Q: What does HSE06 give for MgCo2S4 (Fd-3m, cubic)?
A: The electronic permittivity is 8.40, the refractive index is 2.90, the birefringence is 0.000, the reflectance below the gap is 0.237 and the electronic polarisability is 19.7 Å³ per formula unit.

Task: estimate the HSE06 result for HoHP4O12 (P2_1/c, monoclinic) (remark: 4f levels left out).
Answer: calculated least direct gap 7.74 eV

Task: estimate the r²SCAN result for Sc2ZrCu (P4/mmm, tetragonal).
Answer: elastic constant (C11) 140 GPa, elastic constant (C12) 44.3 GPa, elastic constant (C13) 59.5 GPa, elastic constant (C33) 114 GPa, elastic constant (C44) 50.1 GPa and elastic constant (C66) 29.9 GPa

Q: What does r2SCAN+rVV10 give for RuAl(110) on LaAlO3(10−10) (rhombohedral perovskite structure) (remark: this method failed a lab check: a work of adhesion's change between two substrates)?
A: The work of separation is 1.25 J/m², the work of adhesion (at most twice the metal's surface energy) is 1.25 J/m² and the contact angle is 122 degrees.

Q: What does HSE06+BSE give for AgNO3 (R-3c, rhombohedral)?
A: The binding energy of the lowest direct exciton is 1.462 eV and the energy of the lowest bright exciton is 2.816 eV.

Q: What does r²SCAN give for Cu2ZrSTe2 (C2/m, monoclinic)?
A: The lattice constant a is 19.66 Å, the lattice constant b is 4.013 Å, the lattice constant c is 7.252 Å, the density is 5.936 g/cm³, the mean distance to the nearest neighbour is 2.484 Å and the β of the conventional cell is 98.59 °.

Q: What does r2SCAN + SOC give for electrons in Cs2NaTbCl6 (Fm-3m)?
A: The Seebeck coefficient at 300 K (doping 1e+18 per cm³) is -619 μV/K, the Seebeck coefficient at 300 K (doping 1e+19 per cm³) is -422 μV/K, the Seebeck coefficient at 300 K (doping 1e+20 per cm³) is -232 μV/K and the Seebeck coefficient at 300 K (doping 1e+21 per cm³) is -92 μV/K.

Task: estimate the r²SCAN result for Sc3Zr3MnTe2 (P-62m, hexagonal).
Answer: density 5.95 g/cm³